## Hf2GeN (P63/mmc, #194)
optB88-vdW results
unit cell volume: 123.4 Å³
number of atoms in the cell: 8

## zinc-blende tin monocarbide (F-43m, #216)
LDA+SOC results
unit cell volume (Z = 4): 124.6 Å³

## CrB3C (Pmn21, #31)
r2SCAN results
unit cell volume (Z = 2): 70.70 Å³

## LaYNiS5 (lanthanum yttrium nickel sulfide) (C2/m, #12)
r2SCAN+rVV10 results
unit cell volume: 3306 Å³
number of formula units Z: 20

## CoPtNi2Si5 (cobalt platinum nickel silicide) (P3m1, #156)
MACE-MPA-0 (machine-learned potential) results
unit cell volume (Z = 1): 123.4 Å³

## Hf2TiSiO8 (I-4m2, #119)
vdW-DF3-opt2 results
unit cell volume (Z = 2): 275.8 Å³
volume per atom: 11.49 Å³

## KY3Hf4Sb2Te2O24 (P-3, #147)
r2SCAN results
unit cell volume: 502.2 Å³
number of atoms in the cell: 36

## MgBeSnPbAs4 (I-4)
PBE0 results
unit cell volume: 403.3 Å³
number of formula units Z: 2

## Pb2FeBiO6 (lead iron bismuth oxide) (P4/mmm, #123)
PBEsol results
unit cell volume (Z = 1): 135.9 Å³
volume per atom: 13.59 Å³

## BaTiO2(O2) (P4bm, #100)
r2SCAN results
unit cell volume (Z = 2): 176.2 Å³

## InBiO3 (indium bismuth oxide) (R-3, #148)
r2SCAN results
unit cell volume (hexagonal axes, Z = 6): 429.9 Å³

## SnZn4Te5 (P3m1)
MACE-MPA-0 (machine-learned potential) results
unit cell volume (Z = 2): 654.1 Å³
volume per atom: 32.71 Å³